First-principles data

Formula; Space group; Case; Method; Result
BaSrV2O6; P63/mmc; -; r2SCAN; "rigidity modulus 68 GPa; Young's modulus 175 GPa"
Na₂SrThO₄; P2/m; -; HSE06; computed electronic band gap 4.84 eV
zinc blende GeSi; -; Er incorporated on the Si sublattice; r2SCAN with HSE06 band edges; "ZPL for capture of a valence-band hole (initial charge state -1) 0.55 eV; relaxation energy for hole capture in charge state -1 0.28 eV; average phonon energy for hole capture in charge state -1 16 meV; lower bound to the Huang-Rhys S factor for hole capture at a centre in charge state -1 17.2; classical barrier ΔEb for non-radiative hole capture in the -1 charge state 0.06 eV"
Sc₂Hf₃N₆; C2/m; -; r2SCAN; "calculated density 8.54 g/cm³; energy above the convex hull of competing phases 55 meV atom⁻¹; cohesive energy of the solid 7.04 eV per atom"
Na₃CrV₃S₈; R3m; -; r2SCAN; "principal EFG component Vzz at the Na site -0.51 ×10²¹ V/m²; asymmetry parameter η of the Na EFG tensor 0.56; magnitude of the Na quadrupole coupling constant 1.28 MHz; maximum sodium nuclear quadrupole resonance (NQR) frequency 0.671 MHz; principal EFG component Vzz at the Cr site -0.25 ×10²¹ V/m²; asymmetry parameter η of the Cr EFG tensor 0.01"
cubic MgTi₂O₄; -; +3% (110) biaxial strain; r2SCAN; minimum optical phonon frequency ω_min at the Γ point (imaginary modes negative) 177.9 cm^-1
C₂₆H₂₂N₄O₂; P-1; -; r2SCAN+rVV10; electron effective mass 9.40 mₑ
V₃O₇(OH); P2₁/m; -; r2SCAN+U; "calculated density 3.40 g/cm³; energy above the convex hull of competing phases 32 meV atom⁻¹"
TlHP₂O₇; P2₁/c; -; r2SCAN; "elastic constant C11 65.0 GPa; elastic constant C12 41.0 GPa; elastic constant C13 41.3 GPa; elastic constant C22 114 GPa; elastic constant C23 53.0 GPa; elastic constant C33 78.1 GPa"
Cs₃FeSe₃; Cmce; -; r2SCAN+rVV10; "Bader volume averaged over Cs sites 39.4 Å^3; Bader volume averaged over Fe sites 12.8 Å^3; Bader volume averaged over Se sites 41.8 Å^3"
W₁₀GeSi₅; I422; -; r2SCAN; "average partial charge on tungsten by Bader partitioning 0.31 e; average partial charge on germanium by Bader partitioning -0.71 e; average partial charge on silicon by Bader partitioning -0.47 e"
CaCu₂Si; R-3m; -; HSE06; computed electronic band gap 0.00 eV